formula & space group & functional & result \\
\hline
RbZn2(SeO3)2(OH) & P-1 & r2SCAN & unit cell volume 394.2 Å³; number of formula units Z 2 \\
Bi4SnTe7 & P-3m1, trigonal & vdW-DF-cx & unit cell volume (12 atoms) 401.5 Å³ \\
As2Br6InY3 & Fmmm, orthorhombic & MACE-MPA-0 (machine-learned potential) & unit cell volume (48 atoms) 1522 Å³ \\
Ca2Ru2Zn15 & R-3m, rhombohedral & r2SCAN & unit cell volume (hexagonal axes) 888.6 Å³; number of atoms in the cell 57 \\
rock-salt indium mononitride & Fm-3m, cubic & PBE & unit cell volume 106.9 Å³; number of atoms in the cell 8 \\
PdP2 & C2/c & PBEsol & unit cell volume (12 atoms) 196.9 Å³; volume per atom 16.41 Å³ \\
AuNpS5Sr2 & Cmc21, orthorhombic & r2SCAN & unit cell volume (36 atoms) 869.8 Å³ \\
Sb4Tc3 & C2/m, monoclinic & r2SCAN & unit cell volume (14 atoms) 296.0 Å³ \\
2H-gallium monosulfide & - & r2SCAN+D3(BJ)-ATM & unit cell volume 173.8 Å³; number of atoms in the cell 8 \\
Hg3S4Zn & Amm2, orthorhombic & PBEsol & unit cell volume 398.6 Å³; number of formula units Z 2 \\
NbAl & P-6m2 & PET-OMAD-S (machine-learned potential) & unit cell volume 33.60 Å³; number of atoms in the cell 2 \\
MgCd4Se5 & I-4m2 & vdW-DF-cx & unit cell volume (20 atoms) 568.4 Å³ \\